Within r²SCAN, Cr₃WHf₂ [R3̄m, #166] is found to have a Vzz at the Hf nucleus of 4.07 ×10²¹ V/m², an EFG asymmetry (Hf) of 0.26, a modulus of the hafnium nuclear quadrupole coupling e²Qq/h of 332 MHz, a highest-frequency Hf NQR line of 70.6 MHz, a Vzz at the Cr nucleus of -2.25 ×10²¹ V/m² and an EFG asymmetry (Cr) of 0.13.

Within r2SCAN+rVV10, RaLuCuSe3 [Cmcm] is found to have a Vzz at the Cu nucleus of -0.84 ×10²¹ V/m², an EFG asymmetry (Cu) of 0.47, a modulus of the copper nuclear quadrupole coupling e²Qq/h of 4.48 MHz and a highest-frequency Cu NQR line of 2.32 MHz.

Within r²SCAN, IrBaSbO₆ [P312, #149] is found to have a Vzz at the Ba nucleus of -9.01 ×10²¹ V/m², an EFG asymmetry (Ba) of 0.00, a modulus of the barium nuclear quadrupole coupling e²Qq/h of 51.4 MHz, a highest-frequency Ba NQR line of 25.7 MHz, a Vzz at the Sb nucleus of 5.87 ×10²¹ V/m² and an EFG asymmetry (Sb) of 0.00.

Sc3Pd2Si3 [Cmcm] was studied in r²SCAN, where its Vzz at the Pd nucleus equals 4.84 ×10²¹ V/m², its EFG asymmetry (Pd) equals 0.56, its modulus of the palladium nuclear quadrupole coupling e²Qq/h equals 77.2 MHz and its highest-frequency Pd NQR line equals 22.0 MHz.

Within r²SCAN, AuPd₂Ca₅ [I4/mcm, #140] is found to have a Vzz at the Pd nucleus of -7.35 ×10²¹ V/m², an EFG asymmetry (Pd) of 0.20, a modulus of the palladium nuclear quadrupole coupling e²Qq/h of 117 MHz and a highest-frequency Pd NQR line of 34.9 MHz.

Within r²SCAN, Sn₆Co₆Sc [P6/mmm, #191] is found to have a Vzz at the Sc nucleus of -1.49 ×10²¹ V/m², an EFG asymmetry (Sc) of 0.00, a modulus of the scandium nuclear quadrupole coupling e²Qq/h of 7.91 MHz, a highest-frequency Sc NQR line of 1.69 MHz, a Vzz at the Co nucleus of 5.59 ×10²¹ V/m² and an EFG asymmetry (Co) of 0.92.

AuBi₂F₁₂ [P1̄, #2] was studied in r2SCAN+rVV10, where its Vzz at the Bi nucleus equals 15.6 ×10²¹ V/m², its EFG asymmetry (Bi) equals 0.90, its modulus of the bismuth nuclear quadrupole coupling e²Qq/h equals 160 MHz and its highest-frequency Bi NQR line equals 24.7 MHz.

C₁₃H₁₄N₄O₃S [P1̄, #2] was studied in r2SCAN+rVV10, where its Vzz at the S nucleus equals 2.05 ×10²¹ V/m², its EFG asymmetry (S) equals 0.41, its modulus of the sulfur nuclear quadrupole coupling e²Qq/h equals 3.44 MHz and its highest-frequency S NQR line equals 1.77 MHz.

Within r²SCAN, AlPd₂Zr₂ [P4/mbm, #127] is found to have a Vzz at the Zr nucleus of 5.04 ×10²¹ V/m², an EFG asymmetry (Zr) of 0.63, a modulus of the zirconium nuclear quadrupole coupling e²Qq/h of 21.4 MHz, a highest-frequency Zr NQR line of 6.03 MHz, a Vzz at the Pd nucleus of 12.6 ×10²¹ V/m² and an EFG asymmetry (Pd) of 0.04.

GaCuPt₆ [P4/mmm, #123] was studied in r²SCAN, where its Vzz at the Cu nucleus equals -0.26 ×10²¹ V/m², its EFG asymmetry (Cu) equals 0.00, its modulus of the copper nuclear quadrupole coupling e²Qq/h equals 1.39 MHz, its highest-frequency Cu NQR line equals 0.697 MHz, its Vzz at the Ga nucleus equals -0.50 ×10²¹ V/m² and its EFG asymmetry (Ga) equals 0.00.

AlHf₄Ge [P4/mcc, #124] was studied in r²SCAN, where its Vzz at the Hf nucleus equals -8.26 ×10²¹ V/m², its EFG asymmetry (Hf) equals 0.77, its modulus of the hafnium nuclear quadrupole coupling e²Qq/h equals 673 MHz, its highest-frequency Hf NQR line equals 135 MHz, its Vzz at the Al nucleus equals 1.33 ×10²¹ V/m² and its EFG asymmetry (Al) equals 0.00.

Cu₆SrSi₂ [P4/mmm, #123] was studied in r²SCAN, where its Vzz at the Sr nucleus equals -0.22 ×10²¹ V/m², its EFG asymmetry (Sr) equals 0.00, its modulus of the strontium nuclear quadrupole coupling e²Qq/h equals 1.62 MHz, its highest-frequency Sr NQR line equals 0.270 MHz, its Vzz at the Si nucleus equals 2.57 ×10²¹ V/m² and its EFG asymmetry (Si) equals 0.00.

C₂₂H₁₈Cl₂N₂Pd [P1̄, #2] was studied in r2SCAN+rVV10, where its Vzz at the N nucleus equals -4.20 ×10²¹ V/m², its EFG asymmetry (N) equals 0.08, its modulus of the nitrogen nuclear quadrupole coupling e²Qq/h equals 2.08 MHz, its highest-frequency N NQR line equals 1.60 MHz, its Vzz at the Cl nucleus equals 18.7 ×10²¹ V/m² and its EFG asymmetry (Cl) equals 0.12.

InMg₃Y₄ [R3̄m, #166] was studied in r²SCAN, where its Vzz at the In nucleus equals -0.63 ×10²¹ V/m², its EFG asymmetry (In) equals 0.00, its modulus of the indium nuclear quadrupole coupling e²Qq/h equals 11.8 MHz and its highest-frequency In NQR line equals 1.97 MHz.

SnCoU [P6̄2m, #189] was studied in r²SCAN, where its Vzz at the Sn nucleus equals 7.10 ×10²¹ V/m² and its EFG asymmetry (Sn) equals 0.95.

Pt12Cu3Ga [P4/mmm] was studied in r²SCAN, where its Vzz at the Ga nucleus equals -0.49 ×10²¹ V/m², its EFG asymmetry (Ga) equals 0.00, its modulus of the gallium nuclear quadrupole coupling e²Qq/h equals 2.03 MHz and its highest-frequency Ga NQR line equals 1.02 MHz.

Within r²SCAN, Ga₂Pd₉Te [P4/mmm, #123] is found to have a Vzz at the Ga nucleus of -0.16 ×10²¹ V/m², an EFG asymmetry (Ga) of 0.00, a modulus of the gallium nuclear quadrupole coupling e²Qq/h of 0.644 MHz, a highest-frequency Ga NQR line of 0.322 MHz, a Vzz at the Te nucleus of 8.12 ×10²¹ V/m² and an EFG asymmetry (Te) of 0.00.

HfTa5Mn4 [P4/mmm] was studied in r²SCAN, where its Vzz at the Hf nucleus equals 1.26 ×10²¹ V/m², its EFG asymmetry (Hf) equals 0.00, its modulus of the hafnium nuclear quadrupole coupling e²Qq/h equals 103 MHz and its highest-frequency Hf NQR line equals 22.0 MHz.

SnCrLiF₆ [P312, #149] was studied in r2SCAN+U, where its Vzz at the Li nucleus equals -0.017 ×10²¹ V/m², its EFG asymmetry (Li) equals 0.00, its modulus of the lithium nuclear quadrupole coupling e²Qq/h equals 0.016 MHz, its highest-frequency Li NQR line equals 0.008 MHz, its Vzz at the Cr nucleus equals 0.31 ×10²¹ V/m² and its EFG asymmetry (Cr) equals 0.00.

Within r2SCAN+rVV10, SnInCdCl₅ [C2/c, #15] is found to have a Vzz at the Sn nucleus of -5.47 ×10²¹ V/m² and an EFG asymmetry (Sn) of 0.33.

Na3Mn3CrS8 [R-3m] was studied in r²SCAN, where its Vzz at the Na nucleus equals -0.65 ×10²¹ V/m², its EFG asymmetry (Na) equals 0.02, its modulus of the sodium nuclear quadrupole coupling e²Qq/h equals 1.64 MHz, its highest-frequency Na NQR line equals 0.820 MHz, its Vzz at the Mn nucleus equals -0.82 ×10²¹ V/m² and its EFG asymmetry (Mn) equals 0.92.

RuWP [Pnma, #62] was studied in r²SCAN, where its Vzz at the W nucleus equals -16.4 ×10²¹ V/m², its EFG asymmetry (W) equals 0.28, its Vzz at the Ru nucleus equals -2.76 ×10²¹ V/m², its EFG asymmetry (Ru) equals 0.66, its modulus of the ruthenium nuclear quadrupole coupling e²Qq/h equals 30.7 MHz and its highest-frequency Ru NQR line equals 8.58 MHz.

Ga₃Zn₃Ag [P6₃/m, #176] was studied in r²SCAN, where its Vzz at the Ga nucleus equals -1.39 ×10²¹ V/m², its EFG asymmetry (Ga) equals 0.46, its modulus of the gallium nuclear quadrupole coupling e²Qq/h equals 5.74 MHz and its highest-frequency Ga NQR line equals 2.97 MHz.

Within r²SCAN, In₂Cu₅S₇ [C2, #5] is found to have a Vzz at the In nucleus of 3.32 ×10²¹ V/m², an EFG asymmetry (In) of 0.37, a modulus of the indium nuclear quadrupole coupling e²Qq/h of 61.9 MHz and a highest-frequency In NQR line of 10.2 MHz.

Within r²SCAN, Bi4MgO8 [P1] is found to have a Vzz at the Mg nucleus of 1.35 ×10²¹ V/m², an EFG asymmetry (Mg) of 0.46, a modulus of the magnesium nuclear quadrupole coupling e²Qq/h of 6.50 MHz and a highest-frequency Mg NQR line of 1.88 MHz.

Within r²SCAN, IrNi₄Y₂Ge₃ [P4̄m2, #115] is found to have a Vzz at the Y nucleus of -2.01 ×10²¹ V/m² and an EFG asymmetry (Y) of 0.15.

CsTmS2 [P63/mmc] was studied in r2SCAN+rVV10, where its Vzz at the Cs nucleus equals -19.4 ×10²¹ V/m², its EFG asymmetry (Cs) equals 0.00, its modulus of the cesium nuclear quadrupole coupling e²Qq/h equals 1.61 MHz, its highest-frequency Cs NQR line equals 0.346 MHz, its Vzz at the S nucleus equals -0.32 ×10²¹ V/m² and its EFG asymmetry (S) equals 0.00.

Within r²SCAN, Sn₂Mn₃CuS₈ [R3m, #160] is found to have a Vzz at the Cu nucleus of 1.44 ×10²¹ V/m², an EFG asymmetry (Cu) of 0.07, a modulus of the copper nuclear quadrupole coupling e²Qq/h of 7.68 MHz, a highest-frequency Cu NQR line of 3.84 MHz, a Vzz at the Mn nucleus of 1.48 ×10²¹ V/m² and an EFG asymmetry (Mn) of 0.80.

VInK₂Cl₆ [P1̄, #2] was studied in r2SCAN+U+rVV10, where its Vzz at the K nucleus equals 0.71 ×10²¹ V/m², its EFG asymmetry (K) equals 0.78, its modulus of the potassium nuclear quadrupole coupling e²Qq/h equals 1.03 MHz, its highest-frequency K NQR line equals 0.566 MHz, its Vzz at the In nucleus equals 2.66 ×10²¹ V/m² and its EFG asymmetry (In) equals 0.91.

AlGaV₄ [Cmmm, #65] was studied in r²SCAN, where its Vzz at the Ga nucleus equals -5.26 ×10²¹ V/m², its EFG asymmetry (Ga) equals 0.21, its modulus of the gallium nuclear quadrupole coupling e²Qq/h equals 21.7 MHz, its highest-frequency Ga NQR line equals 10.9 MHz, its Vzz at the Al nucleus equals -2.25 ×10²¹ V/m² and its EFG asymmetry (Al) equals 0.10.

Ru(CO)3(BF4)2·3H2O [R-3] was studied in r2SCAN+rVV10, where its Vzz at the Ru nucleus equals 1.22 ×10²¹ V/m², its EFG asymmetry (Ru) equals 0.00, its modulus of the ruthenium nuclear quadrupole coupling e²Qq/h equals 13.6 MHz, its highest-frequency Ru NQR line equals 4.07 MHz, its Vzz at the C nucleus equals -6.58 ×10²¹ V/m² and its EFG asymmetry (C) equals 0.01.

Within r²SCAN, Ru₂CoV₃ [P4/mmm, #123] is found to have a Vzz at the Co nucleus of 0.66 ×10²¹ V/m², an EFG asymmetry (Co) of 0.00, a modulus of the cobalt nuclear quadrupole coupling e²Qq/h of 6.70 MHz, a highest-frequency Co NQR line of 1.43 MHz, a Vzz at the Ru nucleus of 0.75 ×10²¹ V/m² and an EFG asymmetry (Ru) of 0.00.